Simulation summary

LaTe2 (space group P4/nmm) was studied in r2SCAN + SOC (remark: The undoped crystal's own electrons and holes change the coefficient by 10 μV/K or more up to 10²⁰ per cm³ at 300 K, up to 10²¹ at 600 K and up to 10²¹ at 900 K, and the second set's often at heavier doping and lower temperature too. Those values hang on the overlap, and on giving electrons and holes the same relaxation time. r2SCAN can close a real gap), where its undoped conductivity over relaxation time (300 K) equals 410 ×10¹⁸ per Ω m s, its undoped conductivity over relaxation time (600 K) equals 410 ×10¹⁸ per Ω m s and its undoped conductivity over relaxation time (900 K) equals 410 ×10¹⁸ per Ω m s.
Within HSE06 + SOC, CaIn2P2 (space group R-3m) is found to have a undoped conductivity over relaxation time (600 K) of 9.9e-05 ×10¹⁸ per Ω m s.
CoZrP (space group Pnma, no. 62) was studied in r2SCAN + SOC (remark: The undoped crystal's own electrons and holes change the coefficient by 10 μV/K or more up to 10²¹ per cm³ at 300 K, up to 10²¹ at 600 K and up to 10²¹ at 900 K, and the second set's often at heavier doping and lower temperature too. Those values, of which some even have their sign reversed, hang on the overlap, and on giving electrons and holes the same relaxation time. r2SCAN can close a real gap. HSE06 gives these bands no gap), where its undoped conductivity over relaxation time (c, 300 K) equals 19 ×10¹⁸ per Ω m s, its undoped conductivity over relaxation time (c, 600 K) equals 28 ×10¹⁸ per Ω m s and its undoped conductivity over relaxation time (c, 900 K) equals 37 ×10¹⁸ per Ω m s.
Within HSE06 + SOC, PdTa$_2$S$_6$ (space group C2/m, no. 12) is found to have a undoped conductivity over relaxation time (300 K) of 0.016 ×10¹⁸ per Ω m s, a undoped conductivity over relaxation time (600 K) of 0.80 ×10¹⁸ per Ω m s and a undoped conductivity over relaxation time (900 K) of 3.5 ×10¹⁸ per Ω m s.
YMgGa (space group P-62m) was studied in HSE06 + SOC, where its undoped conductivity over relaxation time (300 K) equals 52 ×10¹⁸ per Ω m s, its undoped conductivity over relaxation time (600 K) equals 53 ×10¹⁸ per Ω m s and its undoped conductivity over relaxation time (900 K) equals 55 ×10¹⁸ per Ω m s.
Y$_4$N$_2$SeS$_2$ (space group C2/m, no. 12) was studied in r2SCAN + SOC, where its undoped conductivity over relaxation time (900 K) equals 0.00019 ×10¹⁸ per Ω m s.
ordered BeSn$_{0.5}$Si$_{0.5}$As$_2$ (space group I$\bar{4}$, no. 82) was studied in r2SCAN + SOC (remark: The undoped crystal's own electrons and holes change the coefficient by 10 μV/K or more up to 10¹⁸ per cm³ at 900 K, and the second set's often at heavier doping and lower temperature too. Those values hang on the gap, and on giving electrons and holes the same relaxation time. r2SCAN usually makes a gap too narrow. HSE06 gives these bands a gap of 1.20 eV), where its undoped conductivity over relaxation time (a, 600 K) equals 0.00076 ×10¹⁸ per Ω m s, its undoped conductivity over relaxation time (a, 900 K) equals 0.026 ×10¹⁸ per Ω m s, its undoped conductivity over relaxation time (c, 600 K) equals 0.00043 ×10¹⁸ per Ω m s and its undoped conductivity over relaxation time (c, 900 K) equals 0.015 ×10¹⁸ per Ω m s.
Within HSE06 + SOC, Fe2P-type Pt$_2$Ge is found to have a undoped conductivity over relaxation time (a, 300 K) of 280 ×10¹⁸ per Ω m s, a undoped conductivity over relaxation time (a, 600 K) of 280 ×10¹⁸ per Ω m s, a undoped conductivity over relaxation time (a, 900 K) of 280 ×10¹⁸ per Ω m s, a undoped conductivity over relaxation time (c, 300 K) of 570 ×10¹⁸ per Ω m s, a undoped conductivity over relaxation time (c, 600 K) of 570 ×10¹⁸ per Ω m s and a undoped conductivity over relaxation time (c, 900 K) of 560 ×10¹⁸ per Ω m s.